First-principles data

SnHgTiTe₄ [R3m, no. 160] / vdW-DF-C09 / computed band gap: 0.00 eV
CsRbMg2Bi2 [P4mm] / DFT-HSE06 / computed band gap: 0.98 eV
antifluorite Li₂Se [Fm3̄m, no. 225] / revPBE / computed band gap: 3.11 eV
SnGe3 [P3m1], (11-20) surface, 10.4 Å film, hydrogen-capped / DFT (LDA) / computed band gap: 0.75 eV
Mg₃Rh₂B₁₀ [Cmmm, no. 65] / DFT-r2SCAN / computed band gap: 0.00 eV
NbSeBr [P4̄m2, no. 115] / DFT-HSE06 / computed band gap: 0.51 eV
SrGeF₄ [P4/nmm, no. 129] / DFT-HSE06 / computed band gap: 5.32 eV
FrCaI3 [P63/mmc] / r²SCAN+rVV10 / computed band gap: 3.70 eV